Calculated properties

1. HfTiGe(001) surface (I4/mmm), film thickness 22.1 Å: PBEsol+DMFT γ 8.964 mJ/(mol K²)
2. Zr2W3TiC6 (P4mm): PBEsol+DMFT γ 10.25 mJ/(mol K²)